DFT results

* In1 Sb4 Sc1 Sr3 (Pnnm): PET-MAD, harmonic, at constant volume, on a structure that the potential relaxed and DFT didn't harmonic heat capacity at 298 K by a learned potential 218.7 J/(mol K)
* Al1 In1 Te3 (Cc): a learned potential, harmonic, at constant volume, without any electrons' part, on a structure that the potential relaxed and DFT didn't harmonic heat capacity at 298 K by a learned potential 118.0 J/(mol K)
* Ag3 Pr1 Te3 (R-3): a learned potential, harmonic, at constant volume, without any electrons' part, on a structure that the potential relaxed and DFT didn't harmonic heat capacity at 298 K by a learned potential 171.5 J/(mol K)
* Ca4AuSb3 (Cc): PET-MAD, harmonic, at constant volume, on a structure that the potential relaxed and DFT didn't harmonic heat capacity at 298 K by a learned potential 192.8 J/(mol K)
* Cu1 In6 Sc7 Se14 (R3): a learned potential, harmonic, at constant volume, on a structure that the potential relaxed and DFT didn't harmonic heat capacity at 298 K by a learned potential 669 J/(mol K)
* As4 Mg3 Sb2 (Cm): PET-MAD, harmonic, at constant volume, on a structure that the potential relaxed and DFT didn't harmonic heat capacity at 298 K by a learned potential 211.5 J/(mol K)
* Ca9 Fe1 O10 (C2/m), element: Fe: a learned potential, harmonic, at constant volume, on a structure that the potential relaxed and DFT didn't harmonic heat capacity at 298 K by a learned potential 414 J/(mol K)
* PbYCuS3 (Pnma), element: Pb: a learned potential, harmonic, at constant volume, without any electrons' part, on a structure that the potential relaxed and DFT didn't harmonic heat capacity at 298 K by a learned potential 139.8 J/(mol K)